First-principles data

Formula, Symmetry, Theory, Remark, Result
CuSe2 on 6H-SiC(0001), -, r2SCAN with HSE06 band edges, this method failed its lab check, electron barrier 0.53 eV; hole barrier 2.38 eV
PdAu14As, Amm2, DFT-r2SCAN, -, nearest neighbours (Au–Au) 2.84 Å; nearest neighbours (Pd–As) 2.86 Å